First-principles data

r2SCAN+SOC run on Ta3C2Si in P63/mmc finished: cell volume V = 153.3 Å³, number of atoms in the cell = 12
r²SCAN run on IrCuAu2Be2 in No. 123 finished: cell volume V (6 atoms) = 76.50 Å³
PBE+U run on nickel(II) metaborate in No. 15 finished: cell volume V (Z = 4) = 223.4 Å³
r2SCAN+U run on Li4Co3Ti3O7(TeO6)(TeO3) in No. 8 finished: cell volume V (Z = 2) = 613.2 Å³